{"formula": "orthorhombic RbVSe2", "sg": "No. 70", "xc": "r2SCAN+rVV10 and HSE06", "static k value": 8}